Compound & Symmetry & System & experiment & Theory & Remark & Result \\
\hline
B$_9$NZn & R$\bar{3}$m & - & - & GW (G₀W₀@r²SCAN) & - & computed minimum direct band gap 2.18 eV; quasiparticle weight at the valence band maximum 0.80; Z factor at the conduction band edge 0.81; computed fundamental gap including spin–orbit effects 1.38 eV; computed min. direct gap (incl. SOC) 2.18 eV \\
orthorhombic Sc-Zr compound Sc$_{7}$Zr & Pmm2 & - & - & r2SCAN & - & number of electrons in occupied 3d states per Sc atom 1.8; DOS-weighted average of E − E$_{F}$ over occupied Sc 3d states -0.93 eV; number of electrons in occupied 4d states per Zr atom 3.3; DOS-weighted average of E − E$_{F}$ over occupied Zr 4d states -1.00 eV \\
B8 magnesium telluride & - & - & - & r²SCAN+rVV10 & - & shear elastic modulus 25 GPa; modulus of elasticity 66 GPa \\
C12H12O6P2Pb & C2/c & - & - & HSE06 & - & computed band gap 5.36 eV \\
tetragonal Sr-Ni-Pd-Sn compound Sr$_{2}$NiPd$_{4}$Sn$_{3}$ & P$\bar{4}$m2 & - & - & r2SCAN & - & computed fundamental gap including spin–orbit effects 0.00 eV \\
monoclinic LaCuSe$_{2}$ (lanthanum copper selenide) & P2$_{1}$/c & - & density = 6.65 g/cm³ (monoclinic, X-ray) & r2SCAN & - & hull distance 0.0 meV/atom; cohesive energy E$_{c}$ 4.76 eV per atom; ρ 6.40 g/cm^3 \\
rhombohedral TiC$_{6}$ (titanium carbide) & R$\bar{3}$m & - & - & r2SCAN & - & formation energy 0.13 eV per atom \\
hexagonal Eu$_{4}$OCl$_{6}$ & P6$_{3}$mc & - & - & r²SCAN+rVV10 & - & number of electrons in occupied 3p states per Cl atom 5.4; chlorine 3p band centre (filled states only, valence band top at zero) -5.97 eV \\
Be5Ti & P6/mmm & - & - & optPBE-vdW & - & density of states within about 0.2 eV of the Fermi energy 0.334 states/eV per atom; G$_{H}$ 127.0 GPa; polycrystalline Young's modulus (Hill) 283.9 GPa; C$_{11}$ 269.7 GPa; C$_{12}$ 64.79 GPa; C$_{13}$ 39.31 GPa \\
orthorhombic NaCdSb (sodium cadmium antimonide) & Pnma & holes & - & r²SCAN + spin-orbit coupling & The undoped crystal's own electrons and holes change the coefficient by 10 μV/K or more up to 10¹⁸ per cm³ at 300 K, up to 10¹⁹ at 600 K and up to 10²⁰ at 900 K, and the second set's often at heavier doping and lower temperature too. Those values, of which some even have their sign reversed, hang on the gap, and on giving electrons and holes the same relaxation time. r2SCAN usually makes a gap too narrow. HSE06 gives these bands a gap of 0.43 eV & Seebeck coefficient α for a doping density of 1e+18/cm³ at 300 K 385 μV K⁻¹; Seebeck coefficient α for a doping density of 1e+19/cm³ at 300 K 224 μV K⁻¹; Seebeck coefficient α for a doping density of 1e+20/cm³ at 300 K 99 μV K⁻¹; Seebeck coefficient α for a doping density of 1e+21/cm³ at 300 K 25 μV K⁻¹ \\
trigonal magnesium difluoride & P$\bar{3}$1m & - & MgF2 (P42/mnm): cohesive energy = 5.082 eV per atom (atomization energy of the solid); MgF2 (sellaite, P42/mnm): density = 3.1 g/cm³ & r2SCAN & - & ρ 3.23 g/cm^3; energy above the convex hull of competing phases 40 meV/atom; cohesive energy E$_{c}$ 4.95 eV per atom \\
hexagonal V$_{4}$ZnSnC$_{2}$ (vanadium zinc tin carbide) & P$\bar{6}$m2 & - & - & PET-MAD-S 1.6 (machine-learned potential) & - & C$_{44}$ 96.34 GPa; Poisson's ratio from the Hill-averaged bulk and shear moduli 0.250; longitudinal sound velocity v$_{l}$ (polycrystalline) 6.163 km s⁻¹; S-wave velocity of the polycrystalline material 3.558 km s⁻¹; Θ$_{D}$ (elastic) 505.5 K \\